Simulation summary

crystal  symmetry  method  magnetization M [μB/atom]
Fe1 Nb1 P2  Pnma  r²SCAN  0.46